DFT results

Heusler GeLiNi2 by r2SCAN meta-GGA -> mass per unit volume 7.38 g cm⁻³, crystal binding energy relative to isolated atoms 4.01 eV/atom, DOS at E_F 0.59 per eV per atom
arsenic (P2/m) by DFT (PBEsol) -> mass per unit volume 5.91 g cm⁻³, DOS at E_F 0.11 per eV per atom; vs experimental value: As (R-3m): density = 5.75 g/cm³ (calculated from X-ray cell)
LaNi2Al3 (P6/mmm) by r2SCAN meta-GGA -> mass per unit volume 5.55 g cm⁻³, E_compound − E_competing phases 61 meV/atom, crystal binding energy relative to isolated atoms 4.60 eV/atom, DOS at E_F 0.60 per eV per atom
AlPdTh (P-62m) by r2SCAN meta-GGA -> mass per unit volume 9.46 g cm⁻³, crystal binding energy relative to isolated atoms 5.37 eV/atom, DOS at E_F 0.447 per eV per atom
LaOS (C2/m) by r2SCAN meta-GGA -> mass per unit volume 5.29 g cm⁻³, E_compound − E_competing phases 36 meV/atom
BaOsO5 (R32) by r2SCAN+rVV10 -> mass per unit volume 6.66 g cm⁻³, crystal binding energy relative to isolated atoms 5.35 eV/atom
TaMoTc2 (Fm-3m) by r2SCAN meta-GGA -> mass per unit volume 12.69 g cm⁻³, E_compound − E_competing phases 62 meV/atom, crystal binding energy relative to isolated atoms 6.76 eV/atom, DOS at E_F 0.67 per eV per atom
Cs2MgSiSe4 (I-42m) by r2SCAN+rVV10 -> mass per unit volume 4.26 g cm⁻³, E_compound − E_competing phases 48 meV/atom, crystal binding energy relative to isolated atoms 3.59 eV/atom
F4NiRb (Pmma) by r2SCAN+U -> mass per unit volume 4.26 g cm⁻³, E_compound − E_competing phases 53 meV/atom
SbZr (P6_3/mmc) by DFT (PBE) -> mass per unit volume 6.92 g cm⁻³, E_compound − E_competing phases 68 meV/atom, crystal binding energy relative to isolated atoms 5.10 eV/atom, DOS at E_F 0.75 per eV per atom
Ba2FeMnO5 (Aem2) by r2SCAN meta-GGA -> mass per unit volume 6.07 g cm⁻³, crystal binding energy relative to isolated atoms 5.34 eV/atom
C14 Laves phase Tc2Y by DFT (PBE) -> mass per unit volume 8.51 g cm⁻³, E_compound − E_competing phases -129 meV/atom, crystal binding energy relative to isolated atoms 6.17 eV/atom, DOS at E_F 1.23 per eV per atom
LaRh3Si2 (P6/mmm) by r2SCAN meta-GGA -> mass per unit volume 8.40 g cm⁻³, E_compound − E_competing phases 44 meV/atom, crystal binding energy relative to isolated atoms 6.01 eV/atom, DOS at E_F 0.23 per eV per atom
CuHg3Mg5 (I4mm) by r2SCAN meta-GGA -> mass per unit volume 7.43 g cm⁻³, crystal binding energy relative to isolated atoms 1.69 eV/atom, DOS at E_F 0.297 per eV per atom
Cd2ZrF8·6H2O (C2/c) by r2SCAN+rVV10 -> mass per unit volume 3.52 g cm⁻³, E_compound − E_competing phases -15 meV/atom, crystal binding energy relative to isolated atoms 4.01 eV/atom; vs experimental value: density = 3.3 g/cm³
CsAuSe (Cmcm) by DFT (PBE) -> mass per unit volume 5.74 g cm⁻³, E_compound − E_competing phases -21 meV/atom, crystal binding energy relative to isolated atoms 2.92 eV/atom
Li2Ce2MgIr2 (Cmmm) by r2SCAN meta-GGA -> mass per unit volume 7.37 g cm⁻³, crystal binding energy relative to isolated atoms 4.28 eV/atom, DOS at E_F 0.81 per eV per atom
F7Rb2Ta (P-4m2) by DFT (PBE) -> mass per unit volume 4.06 g cm⁻³, E_compound − E_competing phases 6 meV/atom, crystal binding energy relative to isolated atoms 4.98 eV/atom
CdCs2Ge (P-6m2) by r2SCAN meta-GGA -> mass per unit volume 3.52 g cm⁻³, E_compound − E_competing phases 141 meV/atom, crystal binding energy relative to isolated atoms 1.62 eV/atom, DOS at E_F 0.71 per eV per atom
Tl5ScO4 (P21/m) by r2SCAN+rVV10 -> mass per unit volume 9.40 g cm⁻³, crystal binding energy relative to isolated atoms 4.19 eV/atom
CuO6Si2Sr (P-1) by r2SCAN meta-GGA -> mass per unit volume 3.80 g cm⁻³, E_compound − E_competing phases 23 meV/atom, crystal binding energy relative to isolated atoms 5.88 eV/atom
CsI4Mo (R3m) by r2SCAN+rVV10 -> mass per unit volume 4.75 g cm⁻³, crystal binding energy relative to isolated atoms 2.92 eV/atom
Cl2CsF2K (P4/mmm), non-spin-polarized by r2SCAN meta-GGA -> mass per unit volume 3.01 g cm⁻³, crystal binding energy relative to isolated atoms 2.96 eV/atom
Ge2LaNiZn (I-4m2) by r2SCAN+rVV10 -> mass per unit volume 7.55 g cm⁻³, E_compound − E_competing phases 56 meV/atom, crystal binding energy relative to isolated atoms 4.45 eV/atom, DOS at E_F 0.28 per eV per atom